Ti2ZrS2Se4 (space group P3m1) | r2SCAN+D3(BJ) | volume of the conventional unit cell: 206.5 Å³ | number of formula units Z: 1 | volume per atom: 22.94 Å³
Ca2GeSnZn2 (space group P-6m2) | PET-OMat-S (machine-learned potential) | unit cell volume: 140.2 Å³ | number of formula units Z: 1
C18H14O2S2 (space group P-1) | HSE06+D3 | unit cell volume: 380.1 Å³ | number of formula units Z: 1
PdSiZr (space group P6_3mc) | PET-OMat-S (machine-learned potential) | unit cell volume (6 atoms): 102.9 Å³
Al7Mn2 (space group C2/m) | DFT (PBEsol) | cell volume (Z = 2): 251.4 Å³
SC16 gallium(III) arsenide | CHGNet 0.3.0+D3(BJ) (machine-learned potential) | cell volume V: 330.1 Å³ | number of atoms in the cell: 16
CuAu-ordered copper indium ditelluride (space group P-4m2) | r2SCAN meta-GGA | unit cell volume: 121.4 Å³ | number of atoms in the cell: 4
AlCu2Ru (space group P-3m1) | PET-MAD-S 1.6 (machine-learned potential) | unit cell volume (4 atoms): 51.55 Å³
WP (tungsten monophosphide) (space group P-6m2) | DFT-LDA | conventional cell volume: 28.01 Å³ | number of formula units Z: 1
Au3Cu (space group Pm-3m) | rev-vdW-DF2 | volume of the conventional unit cell: 64.98 Å³ | number of atoms in the cell: 4 | volume per atom: 16.25 Å³
Sn2Se2S (space group R-3m) | rev-vdW-DF2 | volume of the conventional unit cell (hexagonal axes): 376.1 Å³ | number of formula units Z: 3 | volume per atom: 25.07 Å³
CrV3O6 (space group Ia-3) | r2SCAN+U | unit-cell volume: 824.0 Å³ | number of formula units Z: 8 | volume per atom: 10.30 Å³
Co4Hf3In4Ni4Zr (space group P-43m) | SevenNet-l3i5 (machine-learned potential) | unit cell volume: 249.6 Å³ | number of atoms in the cell: 16 | volume per atom: 15.60 Å³
NbPt2Zn (space group P4/mmm) | HSE06 hybrid DFT | cell volume: 61.69 Å³ | number of atoms in the cell: 4
Hf2ZrTiSi4 (space group Pm) | DFT (PBEsol) | unit cell volume (8 atoms): 130.6 Å³
Al2AsGaP2 (space group Imm2) | LAK | unit-cell volume (12 atoms): 261.0 Å³
K3LaNp2Te6 (space group C2/m) | r2SCAN+rVV10 | conventional cell volume (24 atoms): 896.2 Å³ | volume per atom: 37.34 Å³
C2H6IN (space group Pbca) | HSE06+D3 | volume of the conventional unit cell: 1013 Å³ | number of atoms in the cell: 80
Cu2CdP8 (space group P-1) | r2SCAN+rVV10 | unit cell volume (11 atoms): 201.5 Å³
MoN3TiV (space group Imm2) | MACE-MPA-0 (machine-learned potential) | unit cell volume (Z = 2): 113.0 Å³
Cs2Mo3S3 (space group P-6m2) | r2SCAN+rVV10 | cell volume V (Z = 2): 400.8 Å³
Te2SeSO8 (space group Cm) | HSE06 hybrid DFT | unit cell volume (24 atoms): 379.1 Å³
LiSe2Zr (space group P-3m1) | PET-MAD-S 1.6 (machine-learned potential) | unit cell volume (Z = 1): 80.65 Å³
GeO2Pb (space group Pnma) | DFT-LDA | cell volume V (Z = 4): 253.2 Å³
Pd7Ti (space group Fm-3m) | optB86b-vdW | cell volume V (32 atoms): 475.1 Å³
CHf4N3 (space group R-3m) | r2SCAN meta-GGA | conventional cell volume (hexagonal axes, Z = 3): 281.6 Å³
Ag2CdGeSeTe3 (space group Ama2) | DFT (PBEsol) | unit-cell volume (32 atoms): 949.3 Å³
ZnAl4P4S (space group R3m) | SevenNet-0 (machine-learned potential) | conventional cell volume (hexagonal axes): 618.6 Å³ | number of formula units Z: 3
Li7Zn (space group Fm-3m) | BEEF-vdW | volume of the unit cell: 564.9 Å³ | number of formula units Z: 4
ZrTe (zirconium monotelluride) (space group R-3m) | r2SCAN meta-GGA | cell volume V (hexagonal axes): 2980 Å³ | number of atoms in the cell: 120 | volume per atom: 24.83 Å³
AgLiSe (space group F-43m) | DFT (PBEsol) | unit cell volume (Z = 4): 232.1 Å³ | volume per atom: 19.34 Å³
Bi2FeO6Y (space group R3) | DFT (PBE) | unit cell volume (hexagonal axes): 437.9 Å³ | number of atoms in the cell: 30